- Pt2 Rh1 in Immm, #71: DFT-r2SCAN ΔE_hull 0.0 meV per atom, E_coh per atom 5.63 eV per atom, DOS(EF) 1.10 per eV per atom, γ_bare 7.80 mJ/(mol K²), density 18.29 g cm⁻³, ΔEf with SOC -0.028 eV per atom
- Ti12GaSn3 in Pmmm: DFT-r2SCAN ΔE_hull 17 meV per atom, E_coh per atom 4.63 eV per atom, DOS(EF) 0.83 per eV per atom, γ_bare 31.2 mJ/(mol K²), density 5.88 g cm⁻³, ΔEf with SOC -0.328 eV per atom
- Cm2RuH6 in Fm-3m, #225: DFT-r2SCAN ΔE_hull 30 meV per atom, E_coh per atom 3.61 eV per atom, DOS(EF) 0.32 per eV per atom, γ_bare 0.89 ×10⁻⁴ k_B/K per atom, density 10.46 g cm⁻³, total magnetization 14.97 μB per formula unit
- Co3 Fe1 Sb12 in R-3, #148: DFT-r2SCAN ΔE_hull 13 meV per atom, E_coh per atom 3.18 eV per atom, DOS(EF) 0.005 per eV per atom, γ_bare 0.21 mJ/(mol K²), density 7.50 g cm⁻³, ΔEf with SOC -0.089 eV per atom
- Pt1 S3 Te4 Y8 in R-3m, #166: r2SCAN+rVV10 ΔE_hull 34 meV per atom, E_coh per atom 5.58 eV per atom, DOS(EF) 0.39 per eV per atom, γ_bare 14.7 mJ/(mol K²), density 6.16 g cm⁻³, ΔEf with SOC -1.818 eV per atom
- Ga9 Sc2 Zn1 in P4/mmm, #123: DFT-r2SCAN ΔE_hull 83 meV per atom, E_coh per atom 3.19 eV per atom, DOS(EF) 0.41 per eV per atom, γ_bare 11.8 mJ/(mol K²), density 6.39 g cm⁻³
- Ga1 N2 Sb1 Ti4 in P-6m2, #187: DFT-r2SCAN ΔE_hull 118 meV per atom, E_coh per atom 5.39 eV per atom, DOS(EF) 0.79 per eV per atom, γ_bare 14.88 mJ/(mol K²), density 6.20 g cm⁻³, ΔEf with SOC -1.181 eV per atom
- Au1 Pt1 Sr3 in Cmmm, #65: DFT-r2SCAN ΔE_hull 104 meV per atom, E_coh per atom 3.55 eV per atom, DOS(EF) 0.38 per eV per atom, γ_bare 4.50 mJ/(mol K²), density 6.39 g cm⁻³, ΔEf with SOC -0.618 eV per atom
- Ce1 Er1 N4 Pm2 in P2/m, #10: DFT-r2SCAN ΔE_hull 23 meV per atom, DOS(EF) 0.40 per eV per atom, γ_bare 7.60 mJ/(mol K²), density 8.64 g cm⁻³
- As3 Mn1 Sr3 in Pnma, #62: r2SCAN+rVV10 ΔE_hull 57 meV per atom, E_coh per atom 3.80 eV per atom, DOS(EF) 0.28 per eV per atom, γ_bare 4.62 mJ/(mol K²), density 4.62 g cm⁻³
- Ba3 Ca1 Ga3 in P63/mmc, #194: DFT-r2SCAN ΔE_hull 34 meV per atom, E_coh per atom 2.80 eV per atom, DOS(EF) 0.61 per eV per atom, γ_bare 10.08 mJ/(mol K²), density 4.63 g cm⁻³
- Sc2Pd3Au3 in R32: DFT-r2SCAN ΔE_hull 99 meV per atom, E_coh per atom 4.55 eV per atom, DOS(EF) 0.51 per eV per atom, γ_bare 9.68 mJ/(mol K²), density 11.97 g cm⁻³, ΔEf with SOC -0.731 eV per atom
- Nb1 Pd15 Sn4 in P4/mmm, #123: DFT-r2SCAN ΔE_hull 0.0 meV per atom, E_coh per atom 4.54 eV per atom, DOS(EF) 0.16 per eV per atom, γ_bare 7.4 mJ/(mol K²), density 11.32 g cm⁻³, ΔEf with SOC -0.485 eV per atom
- P1 S5 Sc6 in C2/m, #12: DFT-r2SCAN ΔE_hull 1 meV per atom, E_coh per atom 5.60 eV per atom, DOS(EF) 0.44 per eV per atom, γ_bare 12.4 mJ/(mol K²), density 3.56 g cm⁻³
- Mn1 Ru5 in P-62m, #189: DFT-r2SCAN ΔE_hull 46 meV per atom, E_coh per atom 5.78 eV per atom, DOS(EF) 0.69 per eV per atom, γ_bare 9.78 mJ/(mol K²), density 11.57 g cm⁻³
- Bi3 Sb1 Y4 in P2/c, #13: r2SCAN+rVV10 ΔE_hull 1 meV per atom, E_coh per atom 4.68 eV per atom, DOS(EF) 0.11 per eV per atom, γ_bare 2.16 mJ/(mol K²), density 7.46 g cm⁻³, ΔEf with SOC -1.192 eV per atom